BiNbBa in I4/mmm, No. 139 was studied in r²SCAN+rVV10, where its unit cell volume (12 atoms) equals 415.6 Å³. Within GGA-PBEsol, Sc6MnBi2 in P-62m is found to have a conventional cell volume of 199.1 Å³ and a number of formula units Z of 1. Within HSE, SrCaTi4O10 in P1 is found to have a unit cell volume of 209.0 Å³, a number of formula units Z of 1 and a volume per atom of 13.06 Å³. BiLuO₄ in P2₁/c, No. 14 was studied in GGA-PBEsol, where its unit cell volume equals 310.9 Å³, its number of atoms in the cell equals 24 and its volume per atom equals 12.95 Å³. rock-salt TaC was studied in SevenNet-0 (machine-learned potential), where its cell volume V (Z = 4) equals 90.19 Å³. YNa₃P₂O₈ in C2/m, No. 12 was studied in r²SCAN, where its volume of the conventional unit cell equals 347.4 Å³ and its number of atoms in the cell equals 28. Within r²SCAN+rVV10, RePtSe₂Te₂ in Pm, No. 6 is found to have a volume of the conventional unit cell of 139.3 Å³ and a number of atoms in the cell of 6. MgCd2S3 in P-3m1 was studied in HSE, where its unit cell volume (6 atoms) equals 116.4 Å³. Within r²SCAN, Zr₂KO₂N in P6₃mc, No. 186 is found to have a unit cell volume of 161.6 Å³ and a number of formula units Z of 2. Pt₅Mg₂Si in Pbam, No. 55 was studied in r²SCAN, where its conventional cell volume equals 235.0 Å³ and its number of atoms in the cell equals 16. Within r²SCAN+rVV10, C8H8EuNO9 in P-1 is found to have a volume of the unit cell (54 atoms) of 527.0 Å³. Within MACE-MPA-0 (machine-learned potential), Pt3Fe in P4/mmm is found to have a unit-cell volume (4 atoms) of 59.82 Å³. Within EAM (force field), NiPt in Pm-3m is found to have a volume of the unit cell of 24.63 Å³ and a number of atoms in the cell of 2. WAs6O12 in R-3 was studied in r²SCAN, where its volume of the conventional unit cell (hexagonal axes, 57 atoms) equals 878.9 Å³ and its volume per atom equals 15.42 Å³. Within r²SCAN, YGaN2 in Fdd2 is found to have a conventional cell volume (32 atoms) of 417.3 Å³. HgInAlTe4 in I-4 was studied in HSE, where its volume of the conventional unit cell (14 atoms) equals 480.2 Å³ and its volume per atom equals 34.30 Å³. PbK₄Te₃ in I4/mcm, No. 140 was studied in LDA, where its cell volume V (Z = 4) equals 1067 Å³. Within GGA-PBE, perovskite CuKF₃ in I4/mcm, No. 140 is found to have a conventional cell volume (Z = 4) of 284.4 Å³ and a volume per atom of 14.22 Å³. Li₃TlH₈N₄ in I4̄, No. 82 was studied in GGA-PBEsol, where its unit cell volume (Z = 2) equals 329.6 Å³. Within r²SCAN, Fe₂ThSi₂ in I4/mmm, No. 139 is found to have a unit cell volume (10 atoms) of 164.3 Å³ and a volume per atom of 16.43 Å³. CoRuMoTa in Pmmm, No. 47 was studied in GGA-PBE, where its cell volume V (Z = 1) equals 57.87 Å³. BaSi₂ in P6/mmm, No. 191 was studied in GGA-PBE, where its volume of the unit cell (Z = 1) equals 75.87 Å³. Within vdW-DF, Pt₂HfS₃Se₃ in P3m1, No. 156 is found to have a cell volume V of 211.0 Å³, a number of formula units Z of 1 and a volume per atom of 23.44 Å³. Within r²SCAN+rVV10, IrLi₃ in P6̄m2, No. 187 is found to have a volume of the conventional unit cell (Z = 1) of 60.24 Å³.